At the LDA level, Ba2Ca2HfO12Ti3 (space group P-4) shows a volume of the conventional unit cell of 240.2 Å³ and a number of formula units Z of 1.
According to r2SCAN+rVV10, CrInNbO7 (space group P3) has a volume of the conventional unit cell (Z = 2) of 267.2 Å³.
At the r2SCAN level, K3NaO6S2 (space group P-3m1) shows a unit cell volume of 194.4 Å³, a number of formula units Z of 1 and a volume per atom of 16.20 Å³.
At the LDA level, Al2MnV (space group P4/mmm) shows a unit cell volume of 51.43 Å³, a number of atoms in the cell of 4 and a volume per atom of 12.86 Å³.
According to r2SCANh, BaPbO2 (space group C2/c) has a conventional cell volume of 318.4 Å³, a number of atoms in the cell of 16 and a volume per atom of 19.90 Å³.
According to vdW-DF-cx, Sc3Sn (space group Pm-3m) has a cell volume V (4 atoms) of 88.43 Å³ and a volume per atom of 22.11 Å³.
At the PBEsol level, Al4CdIn3Ir4Rh4 (space group P-43m) shows a volume of the unit cell of 237.4 Å³ and a number of formula units Z of 1.
At the PET-OMat-S (machine-learned potential) level, CdRh2Sn (space group Fm-3m) shows a unit cell volume of 270.0 Å³, a number of atoms in the cell of 16 and a volume per atom of 16.88 Å³.
At the PBE+D3(BJ) level, α-tin monoxide (space group P4/nmm) shows a unit cell volume (Z = 2) of 70.08 Å³.
According to PBEsol, cadmium sulphide (space group P63mc) has a conventional cell volume of 198.5 Å³, a number of atoms in the cell of 8 and a volume per atom of 24.82 Å³.
According to r2SCAN, potassium lanthanum sulfide (space group R-3m) has a unit cell volume (hexagonal axes) of 350.0 Å³, a number of formula units Z of 3 and a volume per atom of 29.17 Å³.
According to PBE, AlGaIn2N4 (space group Ama2) has a cell volume of 431.3 Å³, a number of formula units Z of 4 and a volume per atom of 13.48 Å³.
At the MS1 level, CuS (space group P42/mmc) shows a conventional cell volume (4 atoms) of 72.05 Å³.
At the PBEsol level, TiTa2NbGe4 (space group I-4m2) shows a cell volume (16 atoms) of 278.1 Å³.
According to r2SCAN, Ag2CO3 (space group P21/m) has a conventional cell volume of 150.1 Å³ and a number of formula units Z of 2.
At the PET-OMat-S (machine-learned potential) level, Al5Ni2Zr (space group I4/mmm) shows a unit-cell volume (16 atoms) of 235.1 Å³ and a volume per atom of 14.69 Å³.
At the r2SCAN level, Ga4La3Y (space group P4/mmm) shows a conventional cell volume (Z = 1) of 206.0 Å³.
At the HSE06 level, BaHf2Se8Sr3 (space group Pm) shows a volume of the conventional unit cell of 443.1 Å³ and a number of formula units Z of 1.
According to r2SCAN, N4Si2Ti (space group P63mc) has a cell volume V of 148.1 Å³ and a number of formula units Z of 2.
At the r2SCAN level, Au8CaIn2 (space group C2/m) shows a volume of the unit cell of 418.0 Å³ and a number of formula units Z of 2.
According to r2SCAN, AuBiOS (space group Cmme) has a cell volume V of 295.3 Å³, a number of atoms in the cell of 16 and a volume per atom of 18.46 Å³.
According to PET-MAD-S 1.6 (machine-learned potential), BeCu2GeSe3Te (space group Cm) has a unit cell volume (16 atoms) of 345.9 Å³.
At the PBE level, Ba2O6TiZr (space group Pmm2) (remark: doubtful) shows a unit cell volume of 142.6 Å³ and a number of formula units Z of 1.
According to PBEsol, Y3BiSe4 (space group Pm-3m) has a unit cell volume of 196.5 Å³ and a number of formula units Z of 1.